Simulation summary

crystal; space group; case; method; remark; result
Ge2O7Sc2; Fd-3m, cubic; -; r²SCAN; -; "density 5.20 g/cm³; energy above competing phases -8 meV/atom; cohesive energy 6.02 eV/atom"
Cl6Cs2KRb3; C2/m, monoclinic; -; r²SCAN+rVV10; -; "electrons per atom (filled shells, Cs 5p) 6.0; band centre from the valence band top (filled shells, Cs 5p) -5.75 eV; electrons per atom (filled shells, Rb 4p) 6.0; band centre from the valence band top (filled shells, Rb 4p) -8.19 eV; electrons per atom (filled shells, K 3p) 6.0; band centre from the valence band top (filled shells, K 3p) -11.07 eV"
amorphous SnO2; -; H replacing O (HO), mean across sites; HSE; "this method missed its lab check; a learned potential made the glass; only 1 of 6 sites gave a value"; "vertical level above valence band (charge -1 to 0) 1.64 eV; vertical level below conduction band (charge -1 to 0) 0.56 eV"
AlAsSb (87.5% Sb)/AlGaSb (43.75% Al) heterostructure, (001) orientation, at the in-plane lattice constant of GaSb; -; -; HSE06+SOC; -; "electron barrier from the first layer into the second -0.071 eV; hole barrier from the first layer into the second -0.317 eV; calculated first layer's gap 1.508 eV; calculated second layer's gap 1.120 eV"
Al4BSb5; R3m; -; PET-OMAD-S (machine-learned potential); -; volume 26.8 Å³/atom
N2O3Ti3; Cmcm, orthorhombic; N-on-O antisite defect (NO), Wyckoff 4c, x = 0, y = 0.75, z = 0.25; r²SCAN with HSE06 band edges; -; transition level below conduction band (+3/-1) 2.37 eV
rock-salt AsY; Fm-3m, cubic; -; r²SCAN; -; "superconducting temperature at other mu star (0.10) 0.00 K; superconducting temperature at other mu star (0.16) 0.00 K"
Ca2LiPt4Si3; P-4m2, tetragonal; -; r²SCAN; -; formation energy -1.01 eV/atom